Simulation summary

According to r2SCAN+rVV10, Na3MnNp2Se6 in C2/m has a saturation magnetic polarisation J_s of 0.47 T.

At the PBEsol level, Cs5CuSb2 in R-3m shows a hole conductivity effective mass (directional harmonic mean) of 0.760 m₀, a Hill-averaged shear modulus G_H of 5.05 GPa, a Hill Young's modulus E_H of 13.58 GPa, a stiffness matrix element C11 of 26.46 GPa and a stiffness matrix element C12 of 11.55 GPa.

At the r2SCAN+U+rVV10 level, copper(II) tetrachlorogallate in P2_1/c shows an electric field gradient (EFG) V_zz at copper nuclei of -16.0 ×10²¹ V/m², a Cu quadrupolar asymmetry parameter η_Q of 0.01, a Cu NQCC (absolute value) of 85.2 MHz, a Cu NQR frequency ν_NQR (highest line) of 42.6 MHz, an electric field gradient (EFG) V_zz at gallium nuclei of 7.35 ×10²¹ V/m² and a Ga quadrupolar asymmetry parameter η_Q of 0.90.

According to HSE06, LiScGeO4 in Pnma has an ε_∞ of 3.29, a n of 1.81, a birefringence Δn of 0.029, a sub-gap reflectivity R of 0.084 and an optical polarizability of 8.18 Å³ per formula unit.

According to r2SCAN+rVV10 shifted to the HSE06 gap, C8H24Ge4MnN2S10 in I-4 has a long-wavelength index of refraction of 1.98, an ε_∞ of 3.90, a refractive index at 589 nm of 2.04, an optical anisotropy Δn in the long-wavelength limit of 0.018, a birefringence (λ = 589 nm) of 0.018 and an Abbe number of 20.

At the r2SCAN+rVV10 level, MoSi2(101) deposited on tetragonal PbTiO3(100) shows a smallest cross-interface atomic separation of 1.71 Å and an interface dipole of 1.38 eV.

At the PBEsol level, Mn2PdAl3 in P4/mmm (↑↓↑↓ spin stacking of (110) planes) shows an average DOS within approximately ±0.4 eV of the Fermi level of 0.687 states/eV per atom, a highest spin magnetic moment among all atomic sites of 2.222 μB and an energy referenced to the solution from a ferromagnetic initial guess of 138.3 meV per Mn atom.

At the r2SCAN level, Ba2Mn2Bi2O in P6_3/mmc shows a maximum magnetic moment on an individual atom of 3.68 μB, a saturation magnetic polarisation J_s of 0.00 T and a ferromagnetic stabilization energy relative to the lowest competing magnetic order of -91 meV per magnetic atom.

At the r2SCAN level, SrY2F8 in C2/m ([001] axis strained uniaxially by -0.5%) shows a calculated E_g^dir of 7.973 eV.

According to HSE06, PtCuGaCd in F-43m (remark: without LO-TO splitting) has a highest optical phonon frequency at Γ of 166 1/cm.

According to r2SCAN+rVV10 with HSE06 band edges, chlorine substituting for sulfur in zirconium disulfide in P6_3mc (under growth conditions most conducive to the defect, on the 2a site at (0, 0, 0.12)) has a formation energy at the VBM for charge state +1 of -1.23 eV and a formation energy at the VBM for charge state 0 of 0.50 eV.

According to r2SCAN+rVV10, the interface between Rh(001) and CoO-terminated PtCoO2(01−11) has an ideal work of separation (W_sep) of 3.04 J/m², a work of adhesion (limited to the metal's work of cohesion) of 3.04 J/m², a contact angle (CA) of 91 ° and an interface distance d_int of 1.27 Å.

According to r2SCAN+rVV10 and r2SCAN, CdI2-type hafnium diselenide has a Froehlich coupling parameter of the electron polaron of 1.34, an E_b (electron polaron) of 32 meV, a polaron-renormalized electron effective mass of 0.69 m₀ and an effective LO phonon energy ħω_LO of 23 meV.

At the r2SCAN+rVV10 level, C22H26N4O2S2 in P-1 shows a calculated energy gap of 2.79 eV.

According to r2SCAN+rVV10 and r2SCAN, C5H5N2NaO4 in P-1 has a strongest IR peak position of 3612 1/cm, an integrated molar absorption coefficient of the strongest IR band of 2299 km/mol, a sum of infrared (IR) band intensities of 9632 km/mol and a frequency of the highest polar LO mode of 3640 1/cm.

At the r2SCAN level, Sr2CuIn in Amm2 shows a real part of the relative permittivity at 633 nm of -5.5 and an ε_2 at 633 nm of 7.0.

At the r2SCAN level, Ba3PbTa2O9 in P-3m1 shows a Ta 5d electron count per atom (filled states) of 2.4, a normalized first moment of the occupied Ta 5d projected density of states about the VBM of -4.38 eV, an O 2p electron count per atom (filled states) of 5.0 and a normalized first moment of the occupied O 2p projected density of states about the VBM of -3.00 eV.

According to revTPSS, Cs in Im-3m (remark: from a calculation that gave no moduli) has a stiffness matrix element C44 of 1.4 GPa and a stiffness matrix element C66 of 1.4 GPa. In experiments on it, the C44 is 1.5 GPa (bcc, 298 K).

At the r2SCAN+SOC level, Co2NiGe2 in Pmma shows an orbital magnetic moment of nickel with spins along the b axis of 0.003 μB and an orbital moment of Ni for a-axis magnetisation of 0.000 μB.

At the r2SCAN+rVV10 with HSE06 band edges level, Sn on Bi's site in BiO(IO3) in Pca21 (remark: further charges may be stable) shows an emission bandwidth at 300 K for hole capture by a center of charge -1 of 0.61 eV.

According to r2SCAN, MoPt2GeSi2 in Pmc2_1 has a V/N of 15.2 Å3/atom.

At the r2SCAN+rVV10 level, Sr6IrAu in C2/m shows a layer exfoliation energy of 40.2 meV Å⁻², an exfoliation energy of 268 meV/atom, a single-layer electronic density of states at the Fermi energy of 0.48 per eV per atom, a Φ_monolayer of 2.33 eV and a layer thickness d (between outermost atomic centres) of 3.95 Å.

At the HSE06 level, silicon substituting for aluminum in amorphous AlHfO (atomic ratio Al:Hf:O = 25:12.5:62.5) (arithmetic mean over sites) (remark: this method failed its lab check; a learned potential made the glass; only 3 of 6 sites gave a value) shows a U_eff (q = 0) of -1.05 eV.

At the r2SCAN+U level, CaCu32Hg15O64 in I-4 shows a V/N of 11.1 Å3/atom.

According to r2SCAN, crystalline Mo3NbC4 on amorphous HfO2 with 2 O/nm² between them (remark: a learned potential made the glass) has a Φ_m of the separated electrode of 5.133 eV and a rigid work of separation of 3.002 J/m².

At the r2SCAN level, Co5Ga6 in Immm shows a maximum magnetic moment on an individual atom of 0.80 μB, a saturation magnetic polarisation J_s of 0.00 T and an unsigned degree of spin polarisation at E_F of 0.00 %.

At the r2SCAN+rVV10 level, GeTeCl in P-1 shows an electric field gradient (EFG) V_zz at chlorine nuclei of 17.4 ×10²¹ V/m², a Cl quadrupolar asymmetry parameter η_Q of 0.11, a Cl NQCC (absolute value) of 34.3 MHz and a Cl NQR frequency ν_NQR (highest line) of 17.2 MHz.

At the r2SCAN+SOC level, Sb3SeBr4Cl3 in P3m1 shows a SOC-induced valence-band spin splitting of 83 meV, a conduction-band spin splitting Δ_c of 10 meV and a SOC-induced spin-splitting parameter α (conduction band) of 0.27 eV Å.

According to r2SCAN, Fe6SeO12 in R-3 has a maximum magnetic moment on an individual atom of 3.78 μB, a saturation magnetic polarisation J_s of 0.00 T and a ferromagnetic stabilization energy relative to the lowest competing magnetic order of -187 meV per magnetic atom.

At the r2SCAN level, YIn(BO3)2 in R-3 shows a DOS effective mass m_d* of the conduction band of 0.61 m₀, a CB effective density of states at 300 K of 1.2e+19 per cm³, an energy separation between the two lowest conduction bands of 2.00 eV, an effective mass of holes of 1.9 m₀, a density of states effective mass of holes of 5.1 m₀ and an effective valence band density of states (300 K) of 2.9e+20 per cm³.

According to r2SCAN+rVV10, ZrB2(10-11) deposited on ZnSe2(110) (remark: this method failed a lab check: work of separation) has a separation work of 2.09 J/m².

According to r2SCAN, praseodymium orthovanadate in I4_1/amd (absolute temperature 600 K) has a phonon thermal conductivity of 4.6 W/(m K), a lattice contribution to thermal conductivity in the isotopically pure limit of 4.6 W/(m K), a κ_L at 100 nm grain size of 3.6 W/(m K), a phonon thermal diffusivity D_ph of 1.8 mm²/s, a volumetric heat capacity at constant volume of 2.54 MJ/(m³ K) and a specific-heat-weighted anharmonic phonon linewidth in percent of frequency of 4.1.